Simulation summary

Q: What does DFT-r2SCAN give for Ga5PdCa2 (#63)?
A: The E above hull is 75 meV per atom, the cohesive energy is 3.37 eV per atom, the D(E_F) is 0.26 per eV per atom, the unenhanced Sommerfeld coefficient γ is 4.88 mJ/(mol K²) and the theoretical density is 5.54 g/cm3.

Task: estimate the DFT-r2SCAN result for LaMg6Sn2 (P4/mmm).
Answer: E above hull 48 meV per atom, cohesive energy 2.59 eV per atom, D(E_F) 0.35 per eV per atom, unenhanced Sommerfeld coefficient γ 7.38 mJ/(mol K²), theoretical density 3.87 g/cm3 and formation energy with SOC -0.291 eV per atom

Task: estimate the DFT-r2SCAN result for Sn2InLa3 (#62).
Answer: E above hull 78 meV per atom, cohesive energy 4.24 eV per atom, D(E_F) 0.52 per eV per atom, unenhanced Sommerfeld coefficient γ 7.32 mJ/(mol K²), theoretical density 6.53 g/cm3 and formation energy with SOC -0.793 eV per atom

Task: estimate the DFT-r2SCAN result for InWZr2 (#123).
Answer: E above hull 112 meV per atom, cohesive energy 5.62 eV per atom, D(E_F) 0.53 per eV per atom, unenhanced Sommerfeld coefficient γ 4.96 mJ/(mol K²), theoretical density 9.74 g/cm3 and formation energy with SOC -0.171 eV per atom

Task: estimate the DFT-r2SCAN result for TiMg (#129).
Answer: E above hull 28 meV per atom, cohesive energy 3.17 eV per atom, D(E_F) 0.51 per eV per atom, unenhanced Sommerfeld coefficient γ 2.38 mJ/(mol K²) and theoretical density 3.08 g/cm3

Task: estimate the DFT-r2SCAN result for SnAg3Sr2 (#8).
Answer: E above hull 31 meV per atom, cohesive energy 2.98 eV per atom, D(E_F) 0.45 per eV per atom, unenhanced Sommerfeld coefficient γ 6.30 mJ/(mol K²), theoretical density 6.43 g/cm3 and formation energy with SOC -0.402 eV per atom

Q: What does DFT-r2SCAN give for GaCu2TeSe2 (#9)?
A: The E above hull is 26 meV per atom, the cohesive energy is 3.38 eV per atom, the D(E_F) is 0.45 per eV per atom, the unenhanced Sommerfeld coefficient γ is 6.36 mJ/(mol K²), the theoretical density is 5.83 g/cm3 and the formation energy with SOC is -0.385 eV per atom.

Task: estimate the DFT-r2SCAN result for RuMnGe4 (#140).
Answer: E above hull 59 meV per atom, cohesive energy 4.30 eV per atom, D(E_F) 0.09 per eV per atom, unenhanced Sommerfeld coefficient γ 1.20 mJ/(mol K²) and theoretical density 7.67 g/cm3

Task: estimate the DFT-r2SCAN result for Zn3Mn4Y2C3 (#15).
Answer: E above hull 17 meV per atom, cohesive energy 4.31 eV per atom, D(E_F) 0.37 per eV per atom, unenhanced Sommerfeld coefficient γ 10.3 mJ/(mol K²) and theoretical density 6.35 g/cm3

Q: What does DFT-r2SCAN give for MoHf2B2 (#127)?
A: The E above hull is 28 meV per atom, the cohesive energy is 6.81 eV per atom, the D(E_F) is 0.45 per eV per atom, the unenhanced Sommerfeld coefficient γ is 5.35 mJ/(mol K²), the theoretical density is 11.84 g/cm3 and the formation energy with SOC is -0.668 eV per atom.

Task: estimate the DFT-r2SCAN result for GaSc4SiC2 (#187).
Answer: E above hull 94 meV per atom, cohesive energy 5.48 eV per atom, D(E_F) 0.28 per eV per atom, unenhanced Sommerfeld coefficient γ 5.28 mJ/(mol K²) and theoretical density 3.72 g/cm3

Q: What does DFT-r2SCAN give for Ni7Hf3Si4 (#12)?
A: The E above hull is 53 meV per atom, the cohesive energy is 5.77 eV per atom, the D(E_F) is 0.62 per eV per atom, the unenhanced Sommerfeld coefficient γ is 20.3 mJ/(mol K²), the theoretical density is 9.64 g/cm3 and the formation energy with SOC is -0.750 eV per atom.

Task: estimate the DFT-r2SCAN result for Sc4BiS2 (Cmcm).
Answer: E above hull 9 meV per atom, cohesive energy 4.96 eV per atom, D(E_F) 0.38 per eV per atom, unenhanced Sommerfeld coefficient γ 6.23 mJ/(mol K²), theoretical density 5.15 g/cm3 and formation energy with SOC -1.477 eV per atom

Q: What does DFT-r2SCAN give for Ta2RhAu (P4/mmm)?
A: The E above hull is 72 meV per atom, the cohesive energy is 6.47 eV per atom, the D(E_F) is 0.83 per eV per atom, the unenhanced Sommerfeld coefficient γ is 7.84 mJ/(mol K²), the theoretical density is 16.72 g/cm3 and the formation energy with SOC is -0.294 eV per atom.

Task: estimate the DFT-r2SCAN result for In3ZnMg4 (#123).
Answer: E above hull 29 meV per atom, cohesive energy 2.05 eV per atom, D(E_F) 0.34 per eV per atom, unenhanced Sommerfeld coefficient γ 6.40 mJ/(mol K²) and theoretical density 4.92 g/cm3

Task: estimate the DFT-r2SCAN result for Al6Cu4La (#187).
Answer: E above hull 13 meV per atom, cohesive energy 4.10 eV per atom, D(E_F) 0.25 per eV per atom, unenhanced Sommerfeld coefficient γ 6.4 mJ/(mol K²) and theoretical density 5.30 g/cm3

Q: What does DFT-r2SCAN give for GaCa2Sr (#63)?
A: The E above hull is 26 meV per atom, the cohesive energy is 2.48 eV per atom, the D(E_F) is 0.34 per eV per atom, the unenhanced Sommerfeld coefficient γ is 3.24 mJ/(mol K²) and the theoretical density is 2.78 g/cm3.

Task: estimate the DFT-r2SCAN result for Pt2PrB2C (#139) (remark: 4f levels left out).
Answer: E above hull 13 meV per atom, D(E_F) 0.35 per eV per atom, unenhanced Sommerfeld coefficient γ 4.92 mJ/(mol K²), theoretical density 11.71 g/cm3 and formation energy with SOC -0.670 eV per atom

Q: What does DFT-r2SCAN give for Sn4Cu2La3 (#12)?
A: The E above hull is 23 meV per atom, the cohesive energy is 4.32 eV per atom, the D(E_F) is 0.35 per eV per atom, the unenhanced Sommerfeld coefficient γ is 7.47 mJ/(mol K²), the theoretical density is 7.23 g/cm3 and the formation energy with SOC is -0.693 eV per atom.

Task: estimate the DFT-r2SCAN result for Ga9Fe2Sr (#191).
Answer: E above hull 53 meV per atom, cohesive energy 3.26 eV per atom, D(E_F) 0.13 per eV per atom, unenhanced Sommerfeld coefficient γ 3.6 mJ/(mol K²) and theoretical density 6.63 g/cm3

Q: What does DFT-r2SCAN give for GaRuSc4 (#123)?
A: The E above hull is 74 meV per atom, the cohesive energy is 4.66 eV per atom, the D(E_F) is 0.79 per eV per atom, the unenhanced Sommerfeld coefficient γ is 11.16 mJ/(mol K²) and the theoretical density is 4.83 g/cm3.

Task: estimate the r²SCAN+rVV10 result for BiIn2Te (#63).
Answer: E above hull 76 meV per atom, cohesive energy 2.75 eV per atom, D(E_F) 0.27 per eV per atom, unenhanced Sommerfeld coefficient γ 2.60 mJ/(mol K²), theoretical density 7.22 g/cm3 and formation energy with SOC -0.159 eV per atom

Task: estimate the DFT-r2SCAN result for Sr2Mn3Sb2O2 (I4/mmm).
Answer: E above hull 0.0 meV per atom, cohesive energy 4.18 eV per atom, D(E_F) 0.23 per eV per atom, unenhanced Sommerfeld coefficient γ 4.86 mJ/(mol K²), theoretical density 5.70 g/cm3 and formation energy with SOC -1.504 eV per atom

Task: estimate the DFT-r2SCAN result for Sc4Ni3Cu (P4/mmm).
Answer: E above hull 0.0 meV per atom, cohesive energy 4.66 eV per atom, D(E_F) 0.61 per eV per atom, unenhanced Sommerfeld coefficient γ 11.44 mJ/(mol K²) and theoretical density 5.47 g/cm3

Q: What does DFT-r2SCAN give for YMnAl4 (Pmma)?
A: The E above hull is 69 meV per atom, the cohesive energy is 3.98 eV per atom, the D(E_F) is 0.32 per eV per atom, the unenhanced Sommerfeld coefficient γ is 4.56 mJ/(mol K²) and the theoretical density is 3.95 g/cm3.

Q: What does r²SCAN+rVV10 give for VCr3GaTe8 (#160)?
A: The E above hull is 20 meV per atom, the cohesive energy is 3.46 eV per atom, the D(E_F) is 0.15 per eV per atom, the unenhanced Sommerfeld coefficient γ is 4.4 mJ/(mol K²), the theoretical density is 6.20 g/cm3 and the formation energy with SOC is -0.440 eV per atom.

Q: What does DFT-r2SCAN give for AlTi4CO2 (#194)?
A: The E above hull is 59 meV per atom, the cohesive energy is 6.21 eV per atom, the D(E_F) is 0.54 per eV per atom, the unenhanced Sommerfeld coefficient γ is 10.24 mJ/(mol K²) and the theoretical density is 4.75 g/cm3.

Q: What does r²SCAN+rVV10 give for TaNbSe4 (P-6m2)?
A: The E above hull is 2 meV per atom, the cohesive energy is 5.29 eV per atom, the D(E_F) is 0.32 per eV per atom, the unenhanced Sommerfeld coefficient γ is 4.50 mJ/(mol K²), the theoretical density is 7.25 g/cm3 and the formation energy with SOC is -0.970 eV per atom.

Task: estimate the DFT-r2SCAN result for Mn2Pt5Al (Pbam).
Answer: E above hull 0.0 meV per atom, cohesive energy 5.57 eV per atom, D(E_F) 0.32 per eV per atom, unenhanced Sommerfeld coefficient γ 5.92 mJ/(mol K²), theoretical density 15.62 g/cm3 and formation energy with SOC -0.735 eV per atom

Task: estimate the DFT-r2SCAN result for ScPtGa2 (Cmcm).
Answer: E above hull 0.0 meV per atom, cohesive energy 4.80 eV per atom, D(E_F) 0.35 per eV per atom, unenhanced Sommerfeld coefficient γ 3.28 mJ/(mol K²), theoretical density 9.35 g/cm3 and formation energy with SOC -0.947 eV per atom

Task: estimate the DFT-r2SCAN result for YZn10Ga2 (Fmmm).
Answer: E above hull 50 meV per atom, cohesive energy 2.05 eV per atom, D(E_F) 0.26 per eV per atom, unenhanced Sommerfeld coefficient γ 7.9 mJ/(mol K²) and theoretical density 7.24 g/cm3

Task: estimate the DFT-r2SCAN result for RuZr6N (#2).
Answer: E above hull 61 meV per atom, cohesive energy 6.29 eV per atom, D(E_F) 0.55 per eV per atom, unenhanced Sommerfeld coefficient γ 10.40 mJ/(mol K²) and theoretical density 7.10 g/cm3